Calculated properties

Crystal  Functional  Remark  Result
Ga$_{0.6875}$Al$_{0.3125}$N/Ga$_{0.4375}$Al$_{0.5625}$N interface grown on GaN(0001)  HSE06 + SOC  -  barrier height for electrons going from Ga0.6875Al0.3125N to Ga0.4375Al0.5625N 0.313 eV; calculated band gap of Ga0.6875Al0.3125N 3.795 eV; calculated band gap of Ga0.4375Al0.5625N 4.217 eV
In0.1875Al0.1875Ga0.625Sb/Ga0.8125In0.1875Sb interface grown on Ga0.8125In0.1875Sb(001)  HSE06 + SOC  -  barrier height for electrons going from In0.1875Al0.1875Ga0.625Sb to Ga0.8125In0.1875Sb -0.205 eV; barrier height for holes going from In0.1875Al0.1875Ga0.625Sb to Ga0.8125In0.1875Sb -0.076 eV; calculated band gap of In$_{0.1875}$Al$_{0.1875}$Ga$_{0.625}$Sb 0.653 eV; calculated band gap of Ga0.8125In0.1875Sb 0.372 eV
Ga$_{0.5625}$In$_{0.4375}$P/AlSb$_{0.1875}$As$_{0.8125}$ interface grown on GaAs(001)  HSE06 + SOC  -  barrier height for electrons going from Ga0.5625In0.4375P to AlSb0.1875As0.8125 -0.113 eV; barrier height for holes going from Ga0.5625In0.4375P to AlSb0.1875As0.8125 -0.307 eV; calculated band gap of Ga0.5625In0.4375P 1.955 eV; calculated band gap of AlSb0.1875As0.8125 1.535 eV
Si0.6875Ge0.3125/Si0.65625Ge0.34375 on Si(001)  HSE06 + SOC  -  barrier height for electrons going from Si$_{0.6875}$Ge$_{0.3125}$ to Si$_{0.65625}$Ge$_{0.34375}$ 0.0126 eV; barrier height for holes going from Si$_{0.6875}$Ge$_{0.3125}$ to Si$_{0.65625}$Ge$_{0.34375}$ -0.0328 eV; calculated band gap of Si$_{0.6875}$Ge$_{0.3125}$ 0.896 eV; calculated band gap of Si$_{0.65625}$Ge$_{0.34375}$ 0.875 eV
Al$_{0.9375}$In$_{0.0625}$As/Ga$_{0.5625}$In$_{0.4375}$P interface grown on GaAs(001)  HSE06 + SOC  -  barrier height for electrons going from Al0.9375In0.0625As to Ga0.5625In0.4375P 0.050 eV; barrier height for holes going from Al0.9375In0.0625As to Ga0.5625In0.4375P -0.018 eV; calculated band gap of Al0.9375In0.0625As 1.923 eV; calculated band gap of Ga0.5625In0.4375P 1.955 eV
MgS/Al0.25In0.75P interface grown on Al0.25In0.75P(110)  HSE06 + SOC  this method failed a lab check: barrier for electrons  barrier height for electrons going from MgS to Al0.25In0.75P -0.425 eV
KTaO$_{3}$/KNb$_{0.75}$Ta$_{0.25}$O$_{3}$ interface grown on GdScO$_{3}$(001)  a dielectric-dependent hybrid + SOC  this method failed a lab check: barrier for electrons  barrier height for electrons going from KTaO3 to KNb0.75Ta0.25O3 -0.591 eV
Zn$_{0.75}$Mg$_{0.25}$O/Zn$_{0.9375}$Mg$_{0.0625}$O interface grown on GaN(0001)  HSE06 + SOC  -  barrier height for electrons going from Zn0.75Mg0.25O to Zn0.9375Mg0.0625O -0.258 eV; calculated band gap of Zn0.75Mg0.25O 3.02 eV; calculated band gap of Zn0.9375Mg0.0625O 2.59 eV
Al$_{0.5}$Ga$_{0.5}$As$_{0.8125}$P$_{0.1875}$/AlAs interface grown on GaAs(001)  HSE06 + SOC  -  barrier height for electrons going from Al$_{0.5}$Ga$_{0.5}$As$_{0.8125}$P$_{0.1875}$ to AlAs -0.170 eV; barrier height for holes going from Al$_{0.5}$Ga$_{0.5}$As$_{0.8125}$P$_{0.1875}$ to AlAs 0.230 eV; calculated band gap of Al$_{0.5}$Ga$_{0.5}$As$_{0.8125}$P$_{0.1875}$ 1.911 eV; calculated band gap of AlAs 1.971 eV
InP$_{0.9375}$As$_{0.0625}$/Al$_{0.25}$In$_{0.75}$As interface grown on GaSb(001)  HSE06 + SOC  -  barrier height for electrons going from InP0.9375As0.0625 to Al0.25In0.75As -0.122 eV; barrier height for holes going from InP0.9375As0.0625 to Al0.25In0.75As -0.147 eV; calculated band gap of InP0.9375As0.0625 0.901 eV; calculated band gap of Al0.25In0.75As 0.631 eV
In0.125Al0.875As0.4375P0.5625/GaAs0.9375Sb0.0625 on GaAs(001)  HSE06 + SOC  -  barrier height for electrons going from In$_{0.125}$Al$_{0.875}$As$_{0.4375}$P$_{0.5625}$ to GaAs$_{0.9375}$Sb$_{0.0625}$ -0.008 eV; barrier height for holes going from In$_{0.125}$Al$_{0.875}$As$_{0.4375}$P$_{0.5625}$ to GaAs$_{0.9375}$Sb$_{0.0625}$ -0.819 eV; calculated band gap of In$_{0.125}$Al$_{0.875}$As$_{0.4375}$P$_{0.5625}$ 1.961 eV; calculated band gap of GaAs$_{0.9375}$Sb$_{0.0625}$ 1.133 eV
Ga$_{0.6875}$In$_{0.3125}$As/Al$_{0.9375}$Ga$_{0.0625}$As$_{0.9375}$Sb$_{0.0625}$ interface grown on GaAs(001)  HSE06 + SOC  -  barrier height for electrons going from Ga0.6875In0.3125As to Al0.9375Ga0.0625As0.9375Sb0.0625 0.412 eV; barrier height for holes going from Ga0.6875In0.3125As to Al0.9375Ga0.0625As0.9375Sb0.0625 0.497 eV; calculated band gap of Ga0.6875In0.3125As 0.878 eV; calculated band gap of Al$_{0.9375}$Ga$_{0.0625}$As$_{0.9375}$Sb$_{0.0625}$ 1.79 eV
β-Ga1.5Al0.5O3/β-Ga0.75Al1.25O3 interface grown on β-Ga0.75Al1.25O3($\bar{2}$01)  a dielectric-dependent hybrid + SOC  -  barrier height for electrons going from β-Ga1.5Al0.5O3 to β-Ga0.75Al1.25O3 0.748 eV; calculated band gap of β-Ga1.5Al0.5O3 5.701 eV; calculated band gap of β-Ga0.75Al1.25O3 6.704 eV